First-principles data

L12 Au₃Ni; PBE; unit cell volume: 64.89 Å³; number of atoms in the cell: 4; volume per atom: 16.22 Å³
As2 Se3 V3 (space group P-62m); PBEsol (remark: not the ground state); unit cell volume: 136.2 Å³; number of formula units Z: 1
Ni4 Sc1 Zn2 (space group I4/mmm); r2SCAN; unit cell volume: 177.7 Å³; number of formula units Z: 2
PdSb2 (space group Pa-3); r2SCAN; unit cell volume (Z = 4): 277.6 Å³